Computed values

Mg6MnS8 in Fm-3m, absolute temperature 600 K
functional: r2SCAN meta-GGA
cubic anharmonic force as a percentage of the harmonic force at classical thermal displacements: 25
percent 4-phonon contribution to τ⁻¹ of heat-carrying phonons: 15
100 × κC/(κP + κC): 22

amorphous Si70C17B13 at 2.314 g/cm³
functional: r²SCAN+rVV10
remark: a learned potential made the glass
harmonic phonon specific heat at 100 K: 0.270 J/(g K)
harmonic phonon specific heat at 150 K: 0.452 J/(g K)
harmonic phonon specific heat at 200 K: 0.595 J/(g K)
harmonic phonon specific heat at 250 K: 0.702 J/(g K)
harmonic phonon specific heat at room temperature: 0.780 J/(g K)
harmonic phonon specific heat at 400 K: 0.883 J/(g K)

Zr2MnPt in P4/mmm
functional: r2SCAN meta-GGA
C11: 170 GPa
C12: 92.7 GPa
C13: 98.4 GPa
C33: 165 GPa
C44: 52.2 GPa
C66: 43.3 GPa

ordered Mg0.5Zn0.5Te0.5Se0.5 in R3m
functional: r²SCAN+rVV10 and r²SCAN
dimensionless Fröhlich coupling strength for electrons: 0.424
polaron binding energy for electrons: 14 meV
e⁻ polaron eff. mass: 0.17 m_0
Frohlich coupling strength for holes: 0.850
polaronic binding energy of a hole: 29 meV
hole polaron effective mass: 0.71 m_0

spinel CoFe2O4 in Fd-3m
functional: HSE06 hybrid DFT
calculated direct band gap: 2.25 eV

Ba2CaMnSe4 in P2_1/m
functional: r2SCAN meta-GGA
atomic volume: 30 Å^3/atom

PuH2Cl in R-3m
functional: r²SCAN+rVV10
absolute value of the spin moment μS at the Pu site (SOC included): 4.03 μ_B

Sr2ZnO3 in Immm
functional: WC
atomic volume: 15 Å^3/atom

La3AuIn3 in C2/m
functional: r2SCAN meta-GGA
atomic volume: 30 Å^3/atom

Ca2Pt2In (100) surface in C2/c, slab thickness = 14.5 Å
functional: MACE-MPA-0 (machine-learned potential)
surface energy σ: 0.9 J/m2

RhSF in P3m1, absolute temperature 600 K
functional: r²SCAN+rVV10
cubic anharmonic force as a percentage of the harmonic force at classical thermal displacements: 21
percent 4-phonon contribution to τ⁻¹ of heat-carrying phonons: 9
100 × κC/(κP + κC): 1

Tl4I3F in Immm
functional: r²SCAN+rVV10
calculated energy band gap: 1.9 eV

KYbSe2 in R-3m
functional: r²SCAN+rVV10
total magnetic moment per atom: 0.0 μB per atom

C2H14CuF8N2O4V2 in P-1
functional: r²SCAN+U+rVV10
C24: -0.4 GPa
C25: -1.8 GPa
C26: -16.6 GPa
C34: -3.7 GPa
C35: -3.7 GPa
C36: -5.7 GPa

alpha-Na3PO4 in P-42_1c
functional: r2SCAN meta-GGA
effective mass of holes in the a–b plane: 36 m_0
effective mass of holes in the c direction: 21 m_0

Sc4BS3 in Cmmm
functional: r2SCAN meta-GGA
atomic volume: 17 Å^3/atom

C4H9NO2Se in P-1, +0.5% uniaxial strain along [010]
functional: HSE06+D3(BJ)
remark: doubtful
electron effective mass: 1.91 m_0

Sr3BiP in P2_1/c
functional: r²SCAN+rVV10
atomic volume: 35 Å^3/atom

RhPd2Bi4 in C2/m
functional: r2SCAN meta-GGA
bulk modulus B0: 83 GPa

MnInGaO4 in Imma
functional: r²SCAN+U
DOS-weighted average phonon frequency ωav: 333 cm⁻¹
equivalent Debye temperature for the first phonon frequency moment: 639 K
width of the widest forbidden frequency range between phonon bands: 0 cm⁻¹
zero-point vibrational energy (ZPVE): 62.0 meV/atom
specific heat capacity at constant volume cV (T = 298 K): 0.455 J/(g K)

Pt3Cu2Al10 in I4/mmm, neutral vacant Al site (next to 4 Cu), 30-atom cell, μi = μi(pure element)
functional: SevenNet-0 (machine-learned potential)
formation enthalpy: 1.6 eV

Hf4Mn3Cu in Pmmm
functional: r2SCAN meta-GGA
saturation magnetic polarisation Js: 0.48 T
spin polarisation at the Fermi level: -46 %

Ti4InSiC2 in P-6m2
functional: vdW-DF-C09
remark: doubtful: it includes the strain energy of another functional's geometry
formation energy per atom: -0.8 eV atom⁻¹

brownmillerite-type Ca2Cr2O5
functional: r²SCAN+U
formation energy per atom: -2.7 eV atom⁻¹